First-principles data

Sc2Ru4BCSi2 (Amm2) by LDA -> cell volume V (20 atoms) 257.7 Å³
K5NaS3 (P-62m) by PBE -> unit cell volume (9 atoms) 303.7 Å³
Au8Zn2Mg (C2/m) by HISS -> conventional cell volume 370.7 Å³, number of formula units Z 2, volume per atom 16.85 Å³
La2Y3Ir2 (C2/m) by r²SCAN -> unit cell volume (14 atoms) 398.6 Å³
ordered Sn0.75Ge0.25S2 (P1) by r²SCAN -> cell volume V 338.4 Å³, number of atoms in the cell 12
Li3Mg24Zn8Al3HfO40 (P3) by r²SCAN -> volume of the unit cell 744.2 Å³, number of formula units Z 1, volume per atom 9.420 Å³
Sr3HfTi2O9 (P4/mmm) by MACE-MPA-0+D3(BJ) (machine-learned potential) -> conventional cell volume (Z = 1) 190.7 Å³
TiZr2NbSi4 (Pmmm) by PBE -> cell volume V (8 atoms) 133.5 Å³
Sb2ZrO5 (Cmc2_1) by r²SCAN -> conventional cell volume 490.6 Å³, number of formula units Z 4
ordered Zn0.5Hg0.5I2 (P-4m2) by r2SCAN+rVV10 -> unit cell volume (6 atoms) 227.5 Å³
FeS (Imm2) by r2SCAN+rVV10 -> unit cell volume (Z = 8) 234.7 Å³, volume per atom 14.67 Å³
CuIn3As2Se2 (P-4m2) by r²SCAN -> unit cell volume 212.5 Å³, number of atoms in the cell 8, volume per atom 26.56 Å³
SiGe (Pmma) by LDA -> volume of the conventional unit cell 82.45 Å³, number of formula units Z 2
Mg3Zn4STe6 (R3m) by MACE-MPA-0 (machine-learned potential) -> unit-cell volume (hexagonal axes, 42 atoms) 1271 Å³
LaAlSc2O6 (P3m1) by PBE -> unit cell volume (10 atoms) 120.4 Å³
CaAgAsO4 (I-4) by MACE-MPA-0 (machine-learned potential) -> volume of the conventional unit cell 266.1 Å³, number of formula units Z 2
Sr2Ca2Sb2Se (I4/mmm) by HSE06 -> unit-cell volume 488.4 Å³, number of atoms in the cell 14
NiPd15B8 (Cm) by r²SCAN -> cell volume V 600.5 Å³, number of atoms in the cell 48
La2Ir2Ni (Immm) by PET-OMat-S (machine-learned potential) -> unit cell volume 211.8 Å³, number of formula units Z 2
Cu3Mg2O5 (Cmmm) by r2SCAN+U -> unit-cell volume (20 atoms) 204.4 Å³, volume per atom 10.22 Å³
BeHF (I2_12_12_1) by PBEsol -> volume of the unit cell 126.4 Å³, number of formula units Z 4
L12 LuAl3 (Pm-3m) by r²SCAN -> volume of the unit cell (Z = 1) 71.96 Å³
In2GaAl3P6 (P-4m2) by PBEsol -> volume of the unit cell (12 atoms) 263.0 Å³
Al8N4AsP3 (Cm) by PBEsol -> unit cell volume 472.4 Å³, number of formula units Z 2, volume per atom 14.76 Å³